| Compound | Symmetry | Method | Remark | Result |
|---|---|---|---|---|
| Na2OsCl6 | P21/c | r2SCAN | - | unit-cell volume (Z = 2) 427.7 Å³ |
| Ru2Pd2Si3Ge | Pm | PET-OMat-S (machine-learned potential) | - | unit-cell volume 116.5 Å³; number of formula units Z 1; volume per atom 14.56 Å³ |
| Ba2RuRhSi2 | P-4m2 | HSE06 | doubtful: it relaxed to a cell whose proportions differ from the given one's by over 8% | unit-cell volume 171.4 Å³; number of formula units Z 1; volume per atom 28.57 Å³ |
| Na3ReH6 | Fm-3m | r2SCAN | - | unit-cell volume (40 atoms) 460.6 Å³ |
| UOs2 | P63/mmc | PET-MAD-S 1.6 (machine-learned potential) | - | unit-cell volume 206.1 Å³; number of formula units Z 4 |
| Sc6TeO4 | C2/m | r2SCAN+rVV10 | - | unit-cell volume (Z = 2) 318.4 Å³; volume per atom 14.47 Å³ |
| NiCu3 | Cmmm | MACE-MPA-0 (machine-learned potential) | - | unit-cell volume 93.58 Å³; number of atoms in the cell 8; volume per atom 11.70 Å³ |
| BaHgGe | P63/mmc | PET-MAD-S 1.6 (machine-learned potential) | - | unit-cell volume 182.2 Å³; number of formula units Z 2 |